According to SevenNet-0 (machine-learned potential), Pd3Te2Se2 [Cm] has a conventional cell volume (Z = 2) of 305.5 Å³.